r2SCAN predicts that CdBr<sub>3</sub> (C2) (remark: doubtful: it relaxed to a cell whose proportions differ from the given one's by over 8%) has a unit cell volume (16 atoms) of 569.1 Å³ and a volume per atom of 35.57 Å³. r2SCAN predicts that TlIrS<sub>2</sub> (R-3m) has a cell volume V (hexagonal axes) of 246.2 Å³ and a number of formula units Z of 3. r²SCAN+U gives Cu<sub>3</sub>Ni<sub>2</sub>Au<sub>2</sub>O<sub>8</sub> (P-1) a cell volume V (15 atoms) of 196.2 Å³ and a volume per atom of 13.08 Å³. PBE gives YSc2AlN4 (I4/mmm) a cell volume V (16 atoms) of 187.9 Å³. PBEsol predicts that Co<sub>5</sub>Ni<sub>3</sub>Cu<sub>2</sub> (Amm2) has a volume of the unit cell of 211.6 Å³, a number of atoms in the cell of 20 and a volume per atom of 10.58 Å³. r2SCAN predicts that Rb<sub>2</sub>TlPdCl<sub>5</sub> (Pmma) has a unit cell volume (18 atoms) of 547.4 Å³. PBEsol predicts that Sn<sub>2</sub>PbSi (I-42d) has a volume of the conventional unit cell of 510.2 Å³ and a number of atoms in the cell of 16. r²SCANh predicts that Ag<sub>15</sub>Al<sub>8</sub>B<sub>8</sub>Se<sub>32</sub>Br (P2) has a unit-cell volume of 1405 Å³, a number of formula units Z of 1 and a volume per atom of 21.95 Å³. PBE predicts that tongbaite (Cr<sub>3</sub>C<sub>2</sub>) has a volume of the unit cell of 175.1 Å³ and a number of atoms in the cell of 20. r²SCAN+rVV10 gives Hf2OSeS2 (Pmm2) a unit cell volume of 124.3 Å³, a number of formula units Z of 1 and a volume per atom of 20.71 Å³. PBEsol predicts that Ti<sub>3</sub>FeIr<sub>2</sub> (P4/mmm) has a volume of the conventional unit cell of 83.34 Å³, a number of formula units Z of 1 and a volume per atom of 13.89 Å³. r2SCAN gives Li4CuGaSe4 (P21/m) a unit-cell volume (Z = 2) of 376.8 Å³. r2SCAN predicts that GdTaO4 (P2/c) has a unit-cell volume of 151.6 Å³ and a number of atoms in the cell of 12. r²SCAN+rVV10 gives CsPbI<sub>3</sub> (R-3) a cell volume V (hexagonal axes) of 1496 Å³ and a number of atoms in the cell of 30. PW91 gives Sb (P4/mmm) a conventional cell volume of 29.88 Å³, a number of atoms in the cell of 1 and a volume per atom of 29.88 Å³. r2SCAN gives ordered SrPb<sub>2</sub>Te<sub>1.5</sub>Se<sub>1.5</sub> (C2/m) a cell volume (24 atoms) of 793.1 Å³ and a volume per atom of 33.05 Å³.